Computed values

SCAN run on Na3InN2 (space group Ia-3) finished: unit cell volume (96 atoms) = 1393 Å³
optB86b-vdW run on CdZn2Se3 (space group Imm2) finished: volume of the conventional unit cell (Z = 2) = 298.9 Å³
r²SCAN+rVV10 run on LiHgGaTe3 (space group C2221) finished: unit cell volume = 746.2 Å³, number of atoms in the cell = 24
GGA-PBEsol run on ordered Mg0.2Zn0.8Se (space group I-4) finished: conventional cell volume (20 atoms) = 461.6 Å³
GGA-PBE run on In3Ga2N5 (space group R3m) finished: volume of the conventional unit cell (hexagonal axes) = 430.0 Å³, number of formula units Z = 3
r²SCAN+D3(BJ) run on gray As (space group R-3m) finished: unit-cell volume (hexagonal axes) = 130.0 Å³, number of atoms in the cell = 6
r²SCAN+rVV10 run on LiCaYN2 (space group P3m1) finished: volume of the unit cell (5 atoms) = 72.30 Å³
GGA-PBEsol run on ordered Mg0.25Cd0.75Te (space group P3m1) finished: unit cell volume = 271.9 Å³, number of atoms in the cell = 8